First-principles data

Calculations on KNa₂GaO₃ (Pnma, #62) with r²SCAN yield an isochoric heat capacity (50 K) of 30.8 J/(mol K), an isochoric heat capacity (100 K) of 78.4 J/(mol K), an isochoric heat capacity (200 K) of 127.4 J/(mol K), an isochoric heat capacity (298 K) of 147.7 J/(mol K), an isochoric heat capacity (600 K) of 166.6 J/(mol K) and an isochoric heat capacity (1000 K) of 171.5 J/(mol K).
Calculations on VSTe (I2₁2₁2₁, #24) with PBEsol+DMFT yield an electronic heat capacity coefficient γ of 31.08 mJ/(mol K²).
Calculations on CaGaGe (Imm2, #44) with r²SCAN yield an energy above hull of 43 meV/atom, a cohesive energy of 3.51 eV/atom, a states at Fermi level of 0.25 per eV per atom, an unenhanced Sommerfeld coefficient of 1.77 mJ/(mol K²) and a density of 4.55 g/cm³.
Calculations on rock-salt SnAs with r²SCAN yield a mean linear thermal expansion coefficient at 300 K of 17.59 10⁻⁶/K, a mean Grüneisen parameter at 300 K of 2.236, a heat capacity at constant pressure at 300 K of 50.96 J/(mol K) and an entropy at 298.15 K of 85.02 J/(mol K).
With r2SCAN+rVV10, we obtain for Rb₄U₃PuSe₈ (R-3m, #166) an energy above hull of 0.0 meV/atom, a cohesive energy of 4.59 eV/atom, a states at Fermi level of 0.19 per eV per atom, an unenhanced Sommerfeld coefficient of 7.2 mJ/(mol K²), a density of 6.28 g/cm³ and a formation energy with spin-orbit coupling of -1.651 eV/atom.
Calculations on Heusler Rh₂MnGe (Fm-3m, #225) with r²SCAN yield an energy above hull of 0.0 meV/atom, a cohesive energy of 5.08 eV/atom, a states at Fermi level of 0.28 per eV per atom, an unenhanced Sommerfeld coefficient of 2.60 mJ/(mol K²) and a density of 10.07 g/cm³.
With PBEsol+DMFT, we obtain for LaRhGa4SiGe (P4mm) an electronic heat capacity coefficient γ of 4.016 mJ/(mol K²).
Calculations on Ti₄GeC₂S (P-6m2, #187) with r²SCAN yield an energy above hull of 8 meV/atom, a cohesive energy of 6.25 eV/atom, a states at Fermi level of 0.41 per eV per atom, an unenhanced Sommerfeld coefficient of 7.68 mJ/(mol K²) and a density of 5.15 g/cm³.
With r²SCAN, we obtain for V4Co5Sb5 (I-4) an isochoric heat capacity (50 K) of 62 J/(mol K), an isochoric heat capacity (100 K) of 175 J/(mol K), an isochoric heat capacity (200 K) of 284 J/(mol K), an isochoric heat capacity (298 K) of 318 J/(mol K), an isochoric heat capacity (600 K) of 340 J/(mol K) and an isochoric heat capacity (1000 K) of 346 J/(mol K).
Calculations on NbCuAg (P6₃/mmc, #194) with PBEsol+DMFT yield an electronic heat capacity coefficient γ of 1.932 mJ/(mol K²).
With r²SCAN, we obtain for CaYRhGa (Amm2, #38) an energy above hull of 81 meV/atom, a cohesive energy of 4.27 eV/atom, a states at Fermi level of 0.65 per eV per atom, an unenhanced Sommerfeld coefficient of 6.16 mJ/(mol K²) and a density of 5.38 g/cm³.
With GGA-PBEsol, we obtain for CaMg2As2 (P-3m1) an entropy at 298.15 K of 153.95 J/(mol K).
Calculations on NbW2Si6 (C222) with PBEsol+DMFT yield an electronic heat capacity coefficient γ of 4.986 mJ/(mol K²).
Calculations on Sr₂Ag₃AuSn₄ (P-4m2, #115) with r²SCAN yield an energy above hull of 24 meV/atom, a cohesive energy of 3.28 eV/atom, a states at Fermi level of 0.38 per eV per atom, an unenhanced Sommerfeld coefficient of 8.9 mJ/(mol K²), a density of 7.65 g/cm³ and a formation energy with spin-orbit coupling of -0.413 eV/atom.
With r²SCAN, we obtain for Ti₅NbC₃ (C2/m, #12) an energy above hull of 42 meV/atom, a cohesive energy of 6.57 eV/atom, a states at Fermi level of 0.56 per eV per atom, an unenhanced Sommerfeld coefficient of 11.88 mJ/(mol K²) and a density of 5.10 g/cm³.
With r²SCAN, we obtain for HfCr2Al4 (I4/mmm) an energy above hull of 81 meV/atom, a cohesive energy of 4.23 eV/atom, a states at Fermi level of 0.16 per eV per atom, an unenhanced Sommerfeld coefficient of 2.66 mJ/(mol K²), a density of 5.91 g/cm³ and a formation energy with spin-orbit coupling of -0.269 eV/atom.
Calculations on Fe₇GaAl₄ (P-3m1, #164) with PBEsol+DMFT yield an electronic heat capacity coefficient γ of 80.56 mJ/(mol K²).
Calculations on K₂CeU₂S₆ (C2/m, #12) with r2SCAN+rVV10 yield an energy above hull of 39 meV/atom, a cohesive energy of 5.24 eV/atom, a states at Fermi level of 0.22 per eV per atom, an unenhanced Sommerfeld coefficient of 5.7 mJ/(mol K²), a density of 4.54 g/cm³ and a formation energy with spin-orbit coupling of -1.899 eV/atom.
Calculations on BaAl2Sb2O7 (R32) with r²SCAN yield an isochoric heat capacity (50 K) of 58 J/(mol K), an isochoric heat capacity (100 K) of 110 J/(mol K), an isochoric heat capacity (200 K) of 179 J/(mol K), an isochoric heat capacity (298 K) of 221 J/(mol K), an isochoric heat capacity (600 K) of 272 J/(mol K) and an isochoric heat capacity (1000 K) of 289 J/(mol K).
With r²SCAN, we obtain for CuGa2 with Pt on 1 of 7 Cu sites and Pb on 3 of 14 Ga sites (remark: it fails the test of stability) a volume change on forming from the elements of -4.97 %, a heat of formation of -0.0352 eV/atom and an energy above competing phases of 0.11 eV/atom.
With r²SCAN, we obtain for MgIn (C2/m) an energy above hull of 31 meV/atom, a cohesive energy of 2.16 eV/atom, a states at Fermi level of 0.37 per eV per atom, an unenhanced Sommerfeld coefficient of 1.76 mJ/(mol K²) and a density of 4.98 g/cm³.
With r²SCAN, we obtain for ordered RuGa₀.₅Al₀.₅ (P4/mmm, #123) an energy above hull of 1 meV/atom, a cohesive energy of 5.28 eV/atom, a states at Fermi level of 0.80 per eV per atom, an unenhanced Sommerfeld coefficient of 3.78 mJ/(mol K²) and a density of 9.28 g/cm³.
With r²SCAN, we obtain for La₄FeGa (P-1, #2) an energy above hull of 111 meV/atom, a cohesive energy of 4.01 eV/atom, a states at Fermi level of 0.83 per eV per atom, an unenhanced Sommerfeld coefficient of 11.70 mJ/(mol K²) and a density of 6.36 g/cm³.
Calculations on V₂MoFe (Fm-3m, #225) with PBEsol+DMFT yield an electronic heat capacity coefficient γ of 4.356 mJ/(mol K²).